First-principles data

Sc$_6$Cu$_2$Al (Immm) by DFT-r2SCAN -> E_above_hull 31 meV per atom, atomisation energy per atom 4.18 eV atom⁻¹, electronic DOS g(E$_F$) 0.80 per eV per atom, band value of the electronic specific heat coefficient 16.92 mJ/(mol K²), ρ$_{calc}$ 3.81 g/cm3
Ni5Rh6Cu (Immm) by DFT-r2SCAN -> E_above_hull 56 meV per atom, atomisation energy per atom 4.93 eV atom⁻¹, electronic DOS g(E$_F$) 1.06 per eV per atom, band value of the electronic specific heat coefficient 30.1 mJ/(mol K²), ρ$_{calc}$ 10.77 g/cm3
SrPdZn (Pnma) by DFT-r2SCAN -> molar heat capacity at constant volume at 50 K 37.5 J/(mol K), molar heat capacity at constant volume at 100 K 61.2 J/(mol K), molar heat capacity at constant volume at 200 K 71.1 J/(mol K), molar heat capacity at constant volume at 298 K 73.2 J/(mol K), molar heat capacity at constant volume at 600 K 74.4 J/(mol K), molar heat capacity at constant volume at 1000 K 74.7 J/(mol K)
K$_3$TlBr$_4$ (Pm$\bar{3}$m) by DFT-r2SCAN -> directionally averaged linear coefficient of thermal expansion (CTE) at 300 K 34.73 ppm/K, mode-averaged Grüneisen parameter at T = 300 K 1.572, molar heat capacity at constant pressure and 300 K 206.32 J/(mol K), third-law entropy at 298.15 K 408.00 J/(mol K)
V$_2$Mn$_3$CoGa$_2$ (R3m) by DFT-r2SCAN -> E_above_hull 71 meV per atom, atomisation energy per atom 3.92 eV atom⁻¹, electronic DOS g(E$_F$) 0.45 per eV per atom, band value of the electronic specific heat coefficient 8.56 mJ/(mol K²), ρ$_{calc}$ 7.22 g/cm3
Sc$_5$As$_4$Se (I4/m) by DFT-r2SCAN -> E_above_hull 0.0 meV per atom, atomisation energy per atom 5.10 eV atom⁻¹, electronic DOS g(E$_F$) 0.21 per eV per atom, band value of the electronic specific heat coefficient 5.0 mJ/(mol K²), ρ$_{calc}$ 4.89 g/cm3
Sc$_3$Ni$_{20}$B$_6$ (Fm$\bar{3}$m) by DFT-r2SCAN -> E_above_hull 0.0 meV per atom, atomisation energy per atom 5.34 eV atom⁻¹, electronic DOS g(E$_F$) 0.56 per eV per atom, band value of the electronic specific heat coefficient 38.3 mJ/(mol K²), ρ$_{calc}$ 7.79 g/cm3
Co (Pm$\bar{3}$n) by PBEsol+DMFT -> Sommerfeld parameter γ 22.09 mJ/(mol K²); vs experimental value: Co (P63/mmc): Sommerfeld coefficient 4.73 mJ/(mol K²) (low-temperature specific heat)
Fe$_3$CoSi$_4$ (R3) by PBEsol+DMFT -> Sommerfeld parameter γ 36.952 mJ/(mol K²)
La2NiPdN (P4/mmm) by DFT-r2SCAN -> E_above_hull 98 meV per atom, atomisation energy per atom 5.16 eV atom⁻¹, electronic DOS g(E$_F$) 0.63 per eV per atom, band value of the electronic specific heat coefficient 7.40 mJ/(mol K²), ρ$_{calc}$ 7.67 g/cm3
BaCu$_2$Zn$_2$ (C2/c) by DFT-r2SCAN -> E_above_hull 50 meV per atom, atomisation energy per atom 2.67 eV atom⁻¹, electronic DOS g(E$_F$) 0.49 per eV per atom, band value of the electronic specific heat coefficient 5.75 mJ/(mol K²), ρ$_{calc}$ 6.18 g/cm3
Ba$_4$Sb$_6$O$_{19}$ (I23) by DFT-r2SCAN -> vib. entropy (50 K) 46 J/(mol K), vib. entropy (100 K) 157 J/(mol K), vib. entropy (200 K) 386 J/(mol K), vib. entropy (298 K) 583 J/(mol K), vib. entropy (600 K) 1015 J/(mol K), vib. entropy (1000 K) 1366 J/(mol K)
TaMoN (P4/nmm) by PBEsol+DMFT -> Sommerfeld parameter γ 1.791 mJ/(mol K²)
YAg$_2$Al$_2$ (P4/nmm) by DFT-r2SCAN -> E_above_hull 53 meV per atom, atomisation energy per atom 3.75 eV atom⁻¹, electronic DOS g(E$_F$) 0.46 per eV per atom, band value of the electronic specific heat coefficient 5.40 mJ/(mol K²), ρ$_{calc}$ 6.02 g/cm3
NdNi2Sb2 (P4/nmm, no. 129) by PBEsol+DMFT -> Sommerfeld parameter γ 6.420 mJ/(mol K²)
Zr$_6$CoGe$_2$ (P$\bar{6}$2m) by DFT-r2SCAN -> E_above_hull 47 meV per atom, atomisation energy per atom 5.74 eV atom⁻¹, electronic DOS g(E$_F$) 1.13 per eV per atom, band value of the electronic specific heat coefficient 23.85 mJ/(mol K²), ρ$_{calc}$ 7.08 g/cm3
MgSc$_2$Rh (P4mm), pressure: 6 GPa by PBEsol+DMFT -> Sommerfeld parameter γ 14.852 mJ/(mol K²)
Zr$_2$IrGa$_3$ (P6$_3$/mmc) by DFT-r2SCAN -> E_above_hull 56 meV per atom, atomisation energy per atom 5.24 eV atom⁻¹, electronic DOS g(E$_F$) 0.59 per eV per atom, band value of the electronic specific heat coefficient 8.40 mJ/(mol K²), ρ$_{calc}$ 9.67 g/cm3, formation enthalpy with spin-orbit coupling -0.733 eV atom⁻¹
ZrMo$_2$O$_8$ (C2/m) by r²SCAN+rVV10, harmonic -> first phonon band gap edge ratio from r2SCAN (upper/lower, 1 when there is no gap) 1.63, r2SCAN zero-point vibrational energy 71.6 meV per atom, r2SCAN vibrational entropy at 298 K 234 J/(mol K); vs experimental value: ZrMo2O8 (cubic, Pa-3): standard entropy 254.3 J/(mol K) (298.15 K, small chemical and phase impurities present)
W$_2$Rh$_9$Ga (P4/mmm) by DFT-r2SCAN -> E_above_hull 0.0 meV per atom, atomisation energy per atom 5.97 eV atom⁻¹, electronic DOS g(E$_F$) 0.54 per eV per atom, band value of the electronic specific heat coefficient 15.4 mJ/(mol K²), ρ$_{calc}$ 13.47 g/cm3, formation enthalpy with spin-orbit coupling -0.316 eV atom⁻¹
ordered Hf$_{0.5}$Zr$_{0.5}$Ge (P4/mmm) by DFT-PBEsol -> lowest optical phonon frequency at Γ (imaginary shown as negative) 83.04 cm^-1, directionally averaged linear coefficient of thermal expansion (CTE) at 300 K 8.140 ppm/K, basal-plane linear expansion coefficient α$_⊥$ at 300 K 8.165 ppm/K, CTE ∥ c at 300 K 8.088 ppm/K, mode-averaged Grüneisen parameter at T = 300 K 1.498, molar heat capacity at constant pressure and 300 K 47.80 J/(mol K)
PdCo2Ge2 (P4/mbm) by PBEsol+DMFT -> Sommerfeld parameter γ 10.180 mJ/(mol K²)
Sc$_3$Pd$_2$Ni (P4/mmm) by PBEsol+DMFT -> Sommerfeld parameter γ 8.928 mJ/(mol K²)
PuIn (P4/mmm) by DFT-r2SCAN -> E_above_hull 5 meV per atom, atomisation energy per atom 3.25 eV atom⁻¹, electronic DOS g(E$_F$) 1.23 per eV per atom, band value of the electronic specific heat coefficient 5.82 mJ/(mol K²), ρ$_{calc}$ 11.48 g/cm3, formation enthalpy with spin-orbit coupling -0.407 eV atom⁻¹
Ca$_8$Zn$_2$Ga (Cm) by DFT-r2SCAN -> E_above_hull 86 meV per atom, atomisation energy per atom 2.16 eV atom⁻¹, electronic DOS g(E$_F$) 0.68 per eV per atom, band value of the electronic specific heat coefficient 17.7 mJ/(mol K²), ρ$_{calc}$ 2.33 g/cm3
V$_3$S$_2$ (I4/mmm), nanosheet, 2-layer by PBEsol+DMFT -> Sommerfeld parameter γ 9.460 mJ/(mol K²)
Sr$_5$Sn$_2$P$_6$ (Pbam) by r²SCAN+rVV10 -> molar heat capacity at constant volume at 50 K 99 J/(mol K), molar heat capacity at constant volume at 100 K 203 J/(mol K), molar heat capacity at constant volume at 200 K 282 J/(mol K), molar heat capacity at constant volume at 298 K 303 J/(mol K), molar heat capacity at constant volume at 600 K 318 J/(mol K), molar heat capacity at constant volume at 1000 K 322 J/(mol K)
Y3Pd12Ga (P4/mmm) by DFT-r2SCAN -> E_above_hull 17 meV per atom, atomisation energy per atom 4.80 eV atom⁻¹, electronic DOS g(E$_F$) 0.57 per eV per atom, band value of the electronic specific heat coefficient 21.6 mJ/(mol K²), ρ$_{calc}$ 10.11 g/cm3
Ba$_4$Sb$_2$Te (I$\bar{4}$2d) by r²SCAN+rVV10, harmonic -> first phonon band gap edge ratio from r2SCAN (upper/lower, 1 when there is no gap) 1, r2SCAN zero-point vibrational energy 14.9 meV per atom, r2SCAN vibrational entropy at 298 K 351.4 J/(mol K)
Ta4WTi (P4/mmm) by PBEsol+DMFT -> Sommerfeld parameter γ 23.190 mJ/(mol K²)
LaNi$_4$Rh (Cmmm) by DFT-r2SCAN -> E_above_hull 6 meV per atom, atomisation energy per atom 4.96 eV atom⁻¹, electronic DOS g(E$_F$) 0.77 per eV per atom, band value of the electronic specific heat coefficient 10.86 mJ/(mol K²), ρ$_{calc}$ 8.99 g/cm3
Ba2SnTe2S2 (P21/m) by r²SCAN+rVV10 -> vib. entropy (50 K) 62.3 J/(mol K), vib. entropy (100 K) 137.9 J/(mol K), vib. entropy (200 K) 239.4 J/(mol K), vib. entropy (298 K) 304.5 J/(mol K), vib. entropy (600 K) 423.5 J/(mol K), vib. entropy (1000 K) 512.4 J/(mol K)